At the GGA-PBEsol level, tetragonal Li$_2$MgCdAs$_2$ in No. 115 shows a cell volume per atom of 19.8 Å^3/atom.
At the r²SCAN level, orthorhombic Sc$_2$Zn$_3$ in No. 63 shows an elastic stiffness constant C$_{11}$ of 110 GPa, an elastic stiffness constant C$_{12}$ of 49.0 GPa, an elastic stiffness constant C$_{13}$ of 50.6 GPa, an elastic stiffness constant C$_{22}$ of 169 GPa, an elastic stiffness constant C$_{23}$ of 53.2 GPa and an elastic stiffness constant C$_{33}$ of 171 GPa.
At the N12 level, a (100)-oriented tetragonal Br2 Cl4 Cs2 Ir1 surface in No. 139 (slab thickness = 3.7 Å) shows a net magnetic moment μ of 0.11 μB per atom.
According to r²SCAN, CoGaSn2Te in P4/mmm has a formation energy of -0.04 eV per atom.